First-principles data

ordered AgAlSe1.5S0.5(20-1) [C2], top layer Ag, then S, from the bulk band edges | r2SCAN meta-GGA | surface EA 3.93 eV
tetragonal BaTe3 (001)/cubic ZnS (100) | r2SCAN+rVV10 with HSE06 band edges | valence band offset ΔE_v (positive if lower in the substrate) 0.74 eV | conduction band offset ΔE_c (positive if lower in the substrate) -1.28 eV
HfZrC [P3m1] | r2SCAN meta-GGA | 400–700 nm absorption cross section per volume of a sphere in water in the small-particle limit 15 μm²/μm³ | 700–1350 nm absorption cross section per volume of a sphere in water in the small-particle limit 8.6 μm²/μm³
CaFe2Ti2(PO4)6 [R3] | r2SCAN+U | basal-plane hole effective mass 8.3 mₑ | m*_h,∥c 9.6 mₑ